Calculated properties

DFT (r2SCAN) run on Hf3Ni4As4 [Pm, monoclinic] (remark: metallic, and in good metals electrons carry most of the heat) finished: bulk-to-shear modulus ratio = 2.13, longitudinal wave velocity = 4.88 km/s, shear-wave speed cs = 2.62 km/s, average sound velocity = 2.93 km/s, θD = 348 K, theoretical minimum κL = 0.90 W m-1 K-1